Calculated properties

Calculations on CaY4Rh5 [P4/mmm] with r2SCAN meta-GGA yield a DOS at the Fermi level of 0.38 per eV per atom. Calculations on Y2FeIrGa4 [Amm2] with r2SCAN meta-GGA yield a DOS at the Fermi level of 0.50 per eV per atom. With r2SCAN meta-GGA, we obtain for ZrTaFe [Amm2] a DOS at the Fermi level of 0.71 per eV per atom. With r2SCAN meta-GGA, we obtain for VIr5Ga4 [P4/mmm] a DOS at the Fermi level of 0.35 per eV per atom.